Cl$_2$S$_2$Zr in #12 by r2SCAN+rVV10 => electron effective mass m* 2.90 mₑ
vanadium oxydifluoride (VOF$_2$) in #9 by r2SCAN+U => electron effective mass m* 2.30 mₑ
barium manganese fluoride (BaMnF$_4$) in #141 by r2SCAN+U => electron effective mass m* 0.66 mₑ
Ag$_2$NpRb$_2$Se$_4$ in #12 by r2SCAN+rVV10 => electron effective mass m* 6.50 mₑ
CsNbO$_9$S$_2$ in #62 by DFT (r2SCAN) => electron effective mass m* 1.80 mₑ
Cu2CdSnSe3S in Cm by HSE06 + SOC => electron effective mass m* 0.11 mₑ
HS$_2$Ta in #160 by DFT (r2SCAN) => electron effective mass m* 0.66 mₑ
CaO$_6$PdSe in #149 by DFT (r2SCAN) => electron effective mass m* 3.60 mₑ
Cu$_3$Gd$_3$Sb$_4$ in #220 by DFT (r2SCAN) => electron effective mass m* 0.29 mₑ
Br$_5$MnSnTl in #15 by r2SCAN+U+rVV10 => electron effective mass m* 1.10 mₑ
CsKReBr6 in F-43m by PBEsol+SOC (remark: not the ground state; doubtful) => electron effective mass m* 1.65 mₑ
tribarium silicate (Ba$_3$SiO$_5$) in #140 by DFT (r2SCAN) => electron effective mass m* 1.80 mₑ